When Ag2GaY (P6_3/mmc) is calculated with r2SCAN meta-GGA, the formation energy relative to the convex hull is 103 meV atom⁻¹, the atomisation energy per atom is 3.50 eV per atom, the density of states at the Fermi level is 0.54 per eV per atom, the unrenormalised electronic heat capacity coefficient is 5.12 mJ/(mol K²) and the D_calc is 7.65 g/cc. When Cu3Mn4O12 (Immm) is calculated with r²SCAN+U, the formation energy relative to the convex hull is 78 meV atom⁻¹, the density of states at the Fermi level is 0.09 per eV per atom, the unrenormalised electronic heat capacity coefficient is 4.0 mJ/(mol K²) and the D_calc is 5.55 g/cc. We ran r²SCAN+rVV10 on TlAuSnTe2 (P2/c) and found that its formation energy relative to the convex hull is 57 meV atom⁻¹, its atomisation energy per atom is 3.12 eV per atom, its density of states at the Fermi level is 0.07 per eV per atom, its unrenormalised electronic heat capacity coefficient is 0.85 mJ/(mol K²), its D_calc is 7.93 g/cc and its ΔEf with SOC is -0.161 eV per atom. We ran r2SCAN meta-GGA on Co3Pd5 (Cmmm) and found that its formation energy relative to the convex hull is 46 meV atom⁻¹, its atomisation energy per atom is 4.31 eV per atom, its density of states at the Fermi level is 0.65 per eV per atom, its unrenormalised electronic heat capacity coefficient is 12.32 mJ/(mol K²) and its D_calc is 10.72 g/cc. We ran r2SCAN meta-GGA on AsGaSc2 (Cmcm) and found that its formation energy relative to the convex hull is 8 meV atom⁻¹, its atomisation energy per atom is 4.57 eV per atom, its density of states at the Fermi level is 0.43 per eV per atom, its unrenormalised electronic heat capacity coefficient is 4.08 mJ/(mol K²) and its D_calc is 4.78 g/cc. When YCuP (P-6m2) is calculated with r2SCAN meta-GGA, the formation energy relative to the convex hull is 105 meV atom⁻¹, the atomisation energy per atom is 4.94 eV per atom, the density of states at the Fermi level is 0.44 per eV per atom, the unrenormalised electronic heat capacity coefficient is 3.09 mJ/(mol K²) and the D_calc is 5.79 g/cc. When NiRh6Ru (P4/mmm) is calculated with r2SCAN meta-GGA, the formation energy relative to the convex hull is 24 meV atom⁻¹, the atomisation energy per atom is 5.43 eV per atom, the density of states at the Fermi level is 1.04 per eV per atom, the unrenormalised electronic heat capacity coefficient is 19.68 mJ/(mol K²) and the D_calc is 12.07 g/cc. We ran r2SCAN meta-GGA on AlHf2V (P4/mmm) and found that its formation energy relative to the convex hull is 25 meV atom⁻¹, its atomisation energy per atom is 5.49 eV per atom, its density of states at the Fermi level is 0.46 per eV per atom, its unrenormalised electronic heat capacity coefficient is 4.36 mJ/(mol K²), its D_calc is 9.72 g/cc and its ΔEf with SOC is -0.246 eV per atom.